Calculated properties

When tetragonal ScTi2Rh4Sb in P4/mmm is calculated with r²SCAN, the total magnetic moment per formula unit is 0.00 μB.
We ran WC on Ba2MnTeO6 in Fm-3m (remark: other calculations of this phase find no net moment) and found that its total magnetic moment per formula unit is 5.0 μB.
We ran LDA on tetragonal MnNbZn6 in P4/mmm (remark: another spin order may be lower) and found that its total magnetic moment per formula unit is 2.02 μB.
We ran r²SCAN on cubic GdNiSb in F-43m and found that its total magnetic moment per formula unit is 0.00 μB.
When monoclinic Zn2Be5O7 in C2 is calculated with r²SCAN, the total magnetic moment per formula unit is 0.00 μB.
We ran r²SCAN on cubic KYPd6Se8 in Pm-3 and found that its total magnetic moment per formula unit is 0.00 μB.
We ran r²SCAN on LiIr3 in P63/mmc and found that its total magnetic moment per formula unit is 1.21 μB.
When CoFe in R-3m is calculated with r²SCAN, the total magnetic moment per formula unit is 4.48 μB.
We ran r²SCAN on orthorhombic ZrFeH2 in Cmcm and found that its total magnetic moment per formula unit is 0.00 μB.
When Heusler MnNi2Sb in Fm-3m is calculated with r²SCAN, the total magnetic moment per formula unit is 4.22 μB.
When trigonal Ba6Sr4Mg2Ga2OsTa2W3O30 in P3m1 is calculated with r2SCAN+U, the total magnetic moment per formula unit is 0.00 μB.
We ran r²SCAN on tetragonal CrPt12Zn3 in P4/mmm (remark: another spin order may be lower) and found that its total magnetic moment per formula unit is 2.69 μB.
When PtNi6 in R-3 is calculated with LDA (remark: another spin order may be lower), the total magnetic moment per formula unit is 3.96 μB.
When monoclinic Rb3FeO3 in C2/m is calculated with r²SCAN, the total magnetic moment per formula unit is 0.00 μB.
We ran r²SCAN on tetragonal Ti4MnIn3 in P4/mmm and found that its total magnetic moment per formula unit is 0.00 μB.
When cubic NpPd3 is calculated with mBEEF, the total magnetic moment per formula unit is 0.00 μB.
When orthorhombic BaCu4Se3 in Cmcm is calculated with r²SCAN, the total magnetic moment per formula unit is 0.00 μB.
We ran r2SCAN+rVV10 on MgIn2GeN4 in Pc and found that its total magnetic moment per formula unit is 0.00 μB.
When Li6SbH2I in Fm-3m is calculated with r2SCAN+rVV10, the total magnetic moment per formula unit is 0.00 μB.
We ran AM05 on tetragonal LaCoSb2 in P4/nmm (remark: other calculations of this phase find no net moment) and found that its total magnetic moment per formula unit is 0.86 μB.
We ran r2SCAN+rVV10 on rhombohedral CaSnN2 in R-3m and found that its total magnetic moment per formula unit is 0.00 μB.
We ran r²SCAN on Sr2CoO3Cl in Pmmn and found that its total magnetic moment per formula unit is 0.00 μB.
We ran r2SCAN+rVV10 on cubic SnSe2 in Pa-3 and found that its total magnetic moment per formula unit is 0.00 μB.
When orthorhombic InGaS3 in Cmc21 is calculated with r²SCAN, the total magnetic moment per formula unit is 0.00 μB.